DFT results

Calculations on B2NAs [P-6m2] with LDA yield a volume of the conventional unit cell of 51.05 Å³ and a number of formula units Z of 1.

Calculations on CrTe5 [P2/m] with r2SCAN yield a conventional cell volume (Z = 1) of 181.0 Å³ and a volume per atom of 30.16 Å³.